First-principles data

Crystal  Symmetry  Case  Method  Remark  Result
SrMg2N2  P-3m1  Fe on Mg's site, in the growth that favours it most  r2SCAN with HSE06 band edges  -  energy of formation for net charge -2 with the electron chemical potential at the VBM 7.99 eV
Sn2InBi3Se8  C2/m, monoclinic  antisite Sn on the Bi sublattice (Sn_Bi), 2a site at x = 0, y = 0, z = 0, growth conditions giving the lowest defect formation energy  r2SCAN+rVV10 with HSE06 band edges  further charges may be stable  energy of formation for net charge +1 with the electron chemical potential at the VBM 0.10 eV; energy of formation for net charge 0 with the electron chemical potential at the VBM 0.36 eV; energy of formation for net charge -1 with the electron chemical potential at the VBM 0.58 eV